Task: estimate the r2SCAN meta-GGA result for AsCNbTa (space group P6$_{3}$mc).
Answer: cell volume (Z = 2) 114.3 Å³

Task: estimate the HSE12 result for LaFeCo2 (space group C2/m) (remark: doubtful).
Answer: volume of the unit cell 163.7 Å³, number of atoms in the cell 8 and volume per atom 20.47 Å³

Q: What does WC give for BGaN$_{2}$ (space group P3m1)?
A: The unit cell volume is 34.35 Å³ and the number of formula units Z is 1.

Q: What does AM05 give for N$_{6}$TiW$_{5}$ (space group P3m1)?
A: The unit cell volume (Z = 1) is 138.5 Å³.

Task: estimate the PET-OMat-S (machine-learned potential) result for Al$_{4}$As$_{3}$P (space group P-43m).
Answer: cell volume V 182.7 Å³ and number of formula units Z 1

Task: estimate the r2SCAN meta-GGA result for GeS (germanium(II) sulfide) (space group P-42$_{1}$m).
Answer: unit cell volume (8 atoms) 192.6 Å³ and volume per atom 24.07 Å³

Q: What does DFT (PBEsol) give for ordered Ba0.5Ca0.5RhO4 (space group C2, monoclinic)?
A: The unit cell volume is 359.3 Å³ and the number of atoms in the cell is 24.

Task: estimate the DFT (PBEsol) result for Ba4Mn3NiAs4N2 (space group P1) (remark: doubtful).
Answer: cell volume V (14 atoms) 286.7 Å³ and volume per atom 20.48 Å³

Q: What does PET-OMAD-S (machine-learned potential) give for AlAuS$_{2}$ (space group I-42d)?
A: The volume of the conventional unit cell (Z = 4) is 327.9 Å³ and the volume per atom is 20.50 Å³.

Q: What does r2SCAN meta-GGA give for As$_{8}$CdGa$_{6}$Ge (space group F-43m)?
A: The conventional cell volume (64 atoms) is 1508 Å³ and the volume per atom is 23.57 Å³.

Task: estimate the DFT (PBE) result for YB$_{6}$ (yttrium hexaboride) (space group Pm-3m).
Answer: volume of the conventional unit cell 68.81 Å³ and number of atoms in the cell 7

Task: estimate the MACE-MPA-0 (machine-learned potential) result for HfO$_{2}$ (hafnium dioxide) (space group P2$_{1}$2$_{1}$2).
Answer: cell volume 132.3 Å³, number of formula units Z 4 and volume per atom 11.03 Å³

Task: estimate the r²SCAN+rVV10 result for Mg$_{3}$Se$_{5}$Ti (space group P2$_{1}$/m).
Answer: volume of the unit cell 1533 Å³ and number of formula units Z 8

Q: What does rVV10 give for TaS$_{2}$ (tantalum(IV) sulfide) (space group C2/m)?
A: The volume of the conventional unit cell is 241.8 Å³ and the number of atoms in the cell is 12.

Q: What does DFT (PBE) give for Lu$_{2}$Pd$_{4}$SnZn (space group I4$_{1}$/amd)?
A: The volume of the unit cell is 585.3 Å³, the number of formula units Z is 4 and the volume per atom is 18.29 Å³.

Task: estimate the r²SCAN+rVV10 result for CuAlSn2P4 (space group Pc).
Answer: cell volume V (16 atoms) 349.0 Å³

Task: estimate the r2SCAN meta-GGA result for CaPtGa2 (space group Cmcm).
Answer: unit cell volume (Z = 4) 305.3 Å³

Q: What does HSE06 hybrid DFT give for ZnTaF6 (space group R-3m)?
A: The conventional cell volume (hexagonal axes, Z = 6) is 1035 Å³ and the volume per atom is 21.57 Å³.

Task: estimate the r2SCAN meta-GGA result for PtSr$_{4}$ (space group Cmce).
Answer: volume of the conventional unit cell 920.6 Å³ and number of formula units Z 4

Q: What does WC give for HfYZn$_{4}$ (space group P4/mmm)?
A: The volume of the unit cell is 101.2 Å³, the number of formula units Z is 1 and the volume per atom is 16.87 Å³.

Q: What does r2SCAN meta-GGA give for As$_{5}$B$_{6}$Sb (space group Pm)?
A: The volume of the conventional unit cell (Z = 1) is 173.1 Å³.

Q: What does PBE+D3(BJ) give for AsIn$_{2}$P$_{2}$Sc (space group P-6m2)?
A: The conventional cell volume is 161.8 Å³, the number of atoms in the cell is 6 and the volume per atom is 26.97 Å³.

Task: estimate the PET-OMat-S (machine-learned potential) result for HgNiZn$_{2}$ (space group P4/mmm).
Answer: unit-cell volume 63.74 Å³, number of formula units Z 1 and volume per atom 15.94 Å³

Q: What does DFT (PBE) give for PtCu3 (space group Pm-3m)?
A: The unit cell volume (Z = 1) is 52.11 Å³ and the volume per atom is 13.03 Å³.

Task: estimate the r2SCAN meta-GGA result for Cd$_{2}$Mg$_{4}$Te$_{7}$Tl$_{2}$ (space group I-4m2).
Answer: cell volume (Z = 2) 1031 Å³

Task: estimate the DFT (PBEsol) result for BeHgZn2Te4 (space group P-4m2).
Answer: cell volume V 223.0 Å³ and number of atoms in the cell 8

Q: What does r²SCAN+rVV10 give for InIrLu (space group P-62m)?
A: The cell volume is 180.9 Å³ and the number of formula units Z is 3.

Q: What does HSE12s give for InGaBAlAs4 (space group Pm)?
A: The unit-cell volume (Z = 1) is 173.0 Å³ and the volume per atom is 21.63 Å³.

Q: What does DFT (PBEsol) give for Al$_{3}$NbPt$_{3}$Ti (space group Pmm2)?
A: The unit cell volume is 244.6 Å³ and the number of formula units Z is 2.

Q: What does SOGGA give for SrAuGe3 (space group I4mm)?
A: The unit cell volume is 209.2 Å³, the number of atoms in the cell is 10 and the volume per atom is 20.92 Å³.

Q: What does MACE-MPA-0 (machine-learned potential) give for thortveitite-type indium digermanate (space group C2/m)?
A: The unit-cell volume is 296.5 Å³ and the number of formula units Z is 2.

Q: What does DFT (PBEsol) give for ZrPdAl2 (space group Cmcm)?
A: The unit cell volume (16 atoms) is 268.7 Å³.